Crystal  Symmetry  Theory  Remark  Result
cubic Br6Fr2KY  #225  r2SCAN+rVV10  -  unit cell volume (40 atoms) 1586 Å³
GeSeS  P21/c  r2SCAN+rVV10  -  cell volume (Z = 4) 308.9 Å³
orthorhombic B6IrMo2  #63  r2SCAN  -  volume of the conventional unit cell (36 atoms) 335.2 Å³
Zn2SnGeN4  Pmn21  r2SCAN+rVV10  -  unit-cell volume 195.8 Å³; number of formula units Z 2
hexagonal FeIr2Ni  #187  PBE  -  cell volume V 51.98 Å³; number of atoms in the cell 4; volume per atom 13.00 Å³
cubic AgMgSiZn  #216  PBEsol  -  volume of the unit cell (16 atoms) 262.9 Å³
orthorhombic Na2O4S  #63  PET-OMat-S (machine-learned potential)  -  unit cell volume (28 atoms) 363.4 Å³; volume per atom 12.98 Å³
Cs2NaZnF6  Fm-3m  AM05  -  cell volume V (40 atoms) 679.1 Å³; volume per atom 16.98 Å³
cubic MgTe  #216  PET-OMAD-S (machine-learned potential)  -  cell volume 266.8 Å³; number of formula units Z 4; volume per atom 33.34 Å³
Y2Cr2C3  C2/m  r2SCAN  -  unit cell volume (14 atoms) 188.9 Å³
Mo  Im-3m  PBEsol  -  unit cell volume 30.67 Å³; number of atoms in the cell 2
β-MgCl2  P-3m1  LDA  -  unit cell volume 62.87 Å³; number of atoms in the cell 3
HfNbC2  R-3m  r2SCAN  -  cell volume V (hexagonal axes) 141.7 Å³; number of formula units Z 3
L11 CuNi  -  PET-MAD-S 1.6 (machine-learned potential)  -  unit-cell volume (hexagonal axes, Z = 3) 64.82 Å³; volume per atom 10.80 Å³
orthorhombic MoNW  #74  HSEsol  -  unit-cell volume (12 atoms) 141.0 Å³
orthorhombic Br2HNaZn  #47  PBEsol  -  cell volume 96.96 Å³; number of atoms in the cell 5; volume per atom 19.39 Å³
hexagonal BaSn5  #191  rev-vdW-DF2  -  unit cell volume 180.5 Å³; number of atoms in the cell 6
trigonal AsGeTa  #153  HSE12s  -  unit cell volume 145.7 Å³; number of atoms in the cell 9; volume per atom 16.18 Å³
tetragonal Al2CoCu2PtTa2  #115  SG4  -  cell volume 111.7 Å³; number of formula units Z 1; volume per atom 13.97 Å³
K2PuO4  I4/mmm  r2SCAN  -  unit cell volume (Z = 2) 241.9 Å³
Na2CdO2  I4/mmm  r2SCAN  -  conventional cell volume 152.2 Å³; number of atoms in the cell 10; volume per atom 15.22 Å³
monoclinic HfMn2Nb4P4Ti  #6  MACE-MPA-0 (machine-learned potential)  -  conventional cell volume 175.8 Å³; number of formula units Z 1
fcc Pd  -  r2SCAN  -  unit cell volume 59.93 Å³; number of atoms in the cell 4; volume per atom 14.98 Å³
HfGeS3  Pnma  r2SCAN+rVV10  -  unit cell volume (Z = 4) 459.6 Å³
tetragonal AgAu2In  #123  HSE06  -  unit-cell volume (Z = 1) 74.21 Å³
TaMo3Rh2Co2  Fmm2  PBEsol  -  cell volume V (Z = 4) 438.6 Å³
monoclinic GaS3Sb3SeTe2  #8  PET-OMAD-S+D3(BJ) (machine-learned potential)  doubtful: this method may have relaxed the cell to another structure than the given one  unit-cell volume 473.3 Å³; number of formula units Z 2; volume per atom 23.67 Å³
orthorhombic Pd2RhY5  #55  r2SCAN  -  conventional cell volume 398.7 Å³; number of formula units Z 2
tetragonal ordered Sc0.5In0.5N  #141  SevenNet-0+D3(BJ) (machine-learned potential)  -  volume of the conventional unit cell 191.8 Å³; number of atoms in the cell 16
D022 TaAl3  I4/mmm  PET-OMat-S (machine-learned potential)  -  volume of the unit cell 128.0 Å³; number of atoms in the cell 8
tetragonal AlCuRhTi  #99  PBE  -  unit cell volume 56.64 Å³; number of formula units Z 1; volume per atom 14.16 Å³
orthorhombic GeSiTaZr  #25  PBEsol  -  cell volume (8 atoms) 136.6 Å³